Computed values

MnBGe (P2₁/m); r2SCAN; formation enthalpy 0.06 eV atom⁻¹
Fe₇Co (I4/mmm), neutral Co vacancy (VCo), Co-rich; r2SCAN; formation energy before relaxation 2.96 eV; ΔM_tot -1 μ_B
TlMnFeCl₆ (P312); HSE06; theoretical bandgap 2.01 eV
Bi2O2Te (I4/mmm); HSEsol; theoretical smallest valence-to-conduction band gap at the same k-point 1.768 eV
Y₂ScAs₂ (P4/mbm); r2SCAN; formation enthalpy -1.37 eV atom⁻¹
Pt₃In₇ (Im3̄m); r2SCAN; unscreened plasma energy of the conduction electrons 4.68 eV; energy of the lowest plasmon mode 12.49 eV; localized surface plasmon resonance quality factor −ε1/ε2 at 633 nm 0.05; fraction of incident sunlight absorbed by an opaque specimen 39 %; light transmittance τv of a 10 nm layer 18 %; average interband ε₂ between 800 and 2500 nm 31
Mo₂VSi₂ (P4/mbm), -1.2% biaxial strain in the (001) plane; PET-MAD-S 1.6 (machine-learned potential); E(ε) − E(0) 4.095 meV per atom; average in-plane stress (tensile positive) -4.073 GPa
HfV₂F₈ (C2/m), at 300 K; r2SCAN+U; cubic anharmonic force as a percentage of the harmonic force at classical thermal displacements 20; 4ph percentage of the scattering rate of heat-carrying modes 13; 100 × κC/(κP + κC) 8
BaGa2GeS6 (P1), at 300 K; r2SCAN; intragranular κ_lat along the a axis (grain size 100 nm) 0.75 W/(m K); intragrain lattice thermal conductivity along b for a grain size of 100 nm 0.78 W/(m K); lattice thermal conductivity along the c axis within a single 100 nm grain 0.72 W/(m K)
V₄GaAlN₂ (P6̄m2); PBEsol; cell volume per atom 11.4 A^3/atom
Tl₂CdSnO₆ (R3); r2SCAN; mh (∥ ab) 2.9 mₑ; c-axis hole mass mh,c 5.0 mₑ
tetragonal BiFeO₃; r2SCAN+U; electric field gradient (EFG) Vzz at bismuth nuclei -23.3 ×10²¹ V/m²; quadrupole asymmetry parameter for bismuth 0.00; Bi quadrupolar coupling magnitude 238 MHz; highest NQR transition frequency for Bi 39.6 MHz; electric field gradient (EFG) Vzz at iron nuclei -4.23 ×10²¹ V/m²; quadrupole asymmetry parameter for iron 0.00
Au₂CuIn₂Sn (P4̄m2), substitutional Al impurity at the In site (AlIn) (4-fold site), 1 in 8; r2SCAN; cell parameter a 4.527 Å; unit-cell edge length c 6.332 Å; average distance from the dopant site to its 4 nearest neighbors 2.559 Å; ΔV_atom/V_atom -1.817 %
InO (I4/mmm), at 300 K; r2SCAN; phonon frequency below which 50% of the heat is carried 51 cm⁻¹; phonon frequency below which 90% of the heat is carried 153 cm⁻¹
Ba₂SrNa (P4mm); PET-MAD-S 1.6 (machine-learned potential); cell volume per atom 56.0 A^3/atom
In₄GaAs₃Sb₂ (R3m), +1.5% biaxial strain in the (11-20) plane; optB88-vdW; cell volume per atom 32.2 A^3/atom